DFT results

At the DFT-r2SCAN level, Pt4YK (P-3m1, no. 164) shows a cell volume (12 atoms) of 231.6 Å³.
At the rev-vdW-DF2 level, Sn4SSe3 (Pmm2) shows a cell volume (8 atoms) of 209.1 Å³.
According to DFT-r2SCAN, WO3 (P21/c) has a cell volume of 212.5 Å³ and a number of atoms in the cell of 16.
At the DFT-PBE level, CoFeAl3 (Cm, no. 8) shows a cell volume of 128.4 Å³ and a number of formula units Z of 2.
At the r2SCAN+D3(BJ) level, AuAgS (Ima2, no. 46) shows a cell volume of 533.1 Å³ and a number of formula units Z of 8.
According to DFT-r2SCAN, NiTiSc (P-62m, no. 189) has a cell volume (9 atoms) of 150.8 Å³ and a volume per atom of 16.76 Å³.
At the r2SCAN+D3(BJ) level, SbP (P-1) shows a cell volume (Z = 2) of 101.6 Å³ and a volume per atom of 25.41 Å³.
According to MACE-MPA-0+D3(BJ) (machine-learned potential), Bi3AsTe6 (R3m, no. 160) has a cell volume (hexagonal axes, 30 atoms) of 958.0 Å³.
According to HSE06+D3, BeHg3S4 (I-42m, no. 121) has a cell volume of 343.0 Å³ and a number of formula units Z of 2.
According to r2SCAN+rVV10, IrCr2Se5 (Pnma, no. 62) has a cell volume (Z = 8) of 1267 Å³ and a volume per atom of 19.79 Å³.
According to r2SCAN+rVV10, Al2CS (R-3m) has a cell volume (hexagonal axes) of 368.4 Å³ and a number of formula units Z of 6.
At the vdW-DF2 level, C10H15N3O8 (P1, no. 1) shows a cell volume (36 atoms) of 321.1 Å³.
According to DFT-PBEsol, Mg4Cd4S4TeSe3 (Imm2) has a cell volume of 832.4 Å³ and a number of formula units Z of 2.
According to PBE+D3(BJ), Mo3S4Se2 (Cm, no. 8) has a cell volume of 324.2 Å³ and a number of atoms in the cell of 18.
According to DFT-HSE06, AlGaTe3 (Cm, no. 8) has a cell volume of 324.7 Å³ and a number of atoms in the cell of 10.
At the DFT-PBEsol level, TaHfSi2 (Immm, no. 71) shows a cell volume of 129.7 Å³ and a number of atoms in the cell of 8.
According to PBE+D3(BJ), TaHfVS6 (P3m1, no. 156) has a cell volume of 169.1 Å³ and a number of formula units Z of 1.
At the SevenNet-0 (machine-learned potential) level, Ag3SO4F (P-43m, no. 215) shows a cell volume (9 atoms) of 132.3 Å³.
According to r2SCAN+D4, (C2H6O)(Br2) (C2/c, no. 15) has a cell volume (44 atoms) of 639.8 Å³.
According to EAM (force field), δ-Al3Ni2 has a cell volume (Z = 1) of 78.66 Å³.
At the DFT-r2SCAN level, Na3Li(C2O4)2 (P1) shows a cell volume of 178.9 Å³ and a number of formula units Z of 1.
According to DFT-r2SCAN, PbCdTeO6 (P-31c) has a cell volume (18 atoms) of 241.4 Å³ and a volume per atom of 13.41 Å³.
At the SevenNet-0 (machine-learned potential) level, HfTaN2 (P3m1, no. 156) shows a cell volume (Z = 3) of 167.6 Å³.
According to SevenNet-0 (machine-learned potential), rock-salt tungsten mononitride has a cell volume of 83.16 Å³ and a number of atoms in the cell of 8.
At the AM05 level, BiAuSr (F-43m, no. 216) shows a cell volume of 358.0 Å³, a number of formula units Z of 4 and a volume per atom of 29.83 Å³.
According to PET-OMat-S (machine-learned potential), V2Ta3Si4 (P21/c) has a cell volume of 264.9 Å³ and a number of atoms in the cell of 18.
At the DFT-PBEsol level, AgBa2N (R3m, no. 160) shows a cell volume (hexagonal axes, 12 atoms) of 329.9 Å³.
According to r2SCAN+rVV10, Be4MgO5 (I-4, no. 82) has a cell volume of 153.4 Å³ and a number of atoms in the cell of 20.
At the SCAN level, SnAgLi2 (Fm-3m, no. 225) shows a cell volume of 268.0 Å³ and a number of atoms in the cell of 16.
According to DFT-r2SCAN, Rh3Nb5O (P63/mcm, no. 193) has a cell volume (Z = 2) of 271.8 Å³.
According to DFT-r2SCAN, W3Hf3N (Fd-3m, no. 227) has a cell volume of 1854 Å³ and a number of atoms in the cell of 112.
At the DFT-r2SCAN level, TlLu3 (P63/mmc, no. 194) shows a cell volume of 211.6 Å³ and a number of formula units Z of 2.